First-principles data

formula & symmetry & method & formation enthalpy [eV per atom] \\
\hline
Mn5Ga3Ge2 & Cmcm & DFT (r2SCAN) & -0.12 \\